DFT results

[PET-OMAD-S (machine-learned potential)] LiInS2 (I4/mcm, tetragonal): unit cell volume (Z = 4) = 318.9 Å³
[TM] ZrVRu2 (Fm-3m): unit cell volume (Z = 4) = 244.2 Å³
[r2SCAN] Mg4RhNi (P4/mmm, tetragonal): volume of the conventional unit cell = 100.2 Å³, number of atoms in the cell = 6
[LDA] IrSi3BAs4 (P1, triclinic): cell volume V (Z = 1) = 152.2 Å³
[PET-MAD-S 1.6 (machine-learned potential)] GaAl4As4Sb (R3m, rhombohedral): conventional cell volume (hexagonal axes, 30 atoms) = 724.8 Å³
[PBEsol] Fe5Sn (P2/m): unit cell volume = 73.54 Å³, number of formula units Z = 1
[PBEsol] W2GaC (P63/mmc): unit-cell volume (Z = 2) = 104.6 Å³
[PBE] FePtNi3 (I4mm, tetragonal): unit cell volume (Z = 2) = 121.8 Å³, volume per atom = 12.18 Å³
[PBEsol] ZnInPTe (R3m, rhombohedral): cell volume (hexagonal axes, Z = 3) = 317.8 Å³
[r2SCAN] Am4ZrO10 (R-3m, rhombohedral): unit cell volume (hexagonal axes) = 566.1 Å³, number of formula units Z = 3
[PET-OMat-S (machine-learned potential)] Sn2SiGe5 (Cm, monoclinic): cell volume V (16 atoms) = 420.1 Å³
[r2SCAN+rVV10] RbZnNpS3 (Cmcm, orthorhombic): unit cell volume (24 atoms) = 633.6 Å³
[HSE06] BaSrAg (I4mm, tetragonal): unit-cell volume (Z = 2) = 252.4 Å³
[PBEsol] rutile RuO2: cell volume V (6 atoms) = 61.72 Å³
[r2SCAN+rVV10] ZrMoN2 (P-3m1, trigonal): volume of the unit cell (Z = 1) = 44.16 Å³
[PET-OMAD-S (machine-learned potential)] Hf5TiMo2N4 (C2, monoclinic): unit cell volume = 333.8 Å³, number of formula units Z = 2, volume per atom = 13.91 Å³